Computed values

Formula	Symmetry	Functional	Result
Ba2SrAl2Si2	Immm	r²SCAN	shear modulus 24.4 GPa; elastic modulus 60.1 GPa; lateral contraction ratio ν 0.23; ρ 3.70 g/cm³; K 36.7 GPa; Ranganathan–Ostoja-Starzewski anisotropy index 0.61
HfTi$_3$	P6$_3$/mmc	r²SCAN	shear modulus 53 GPa; elastic modulus 137 GPa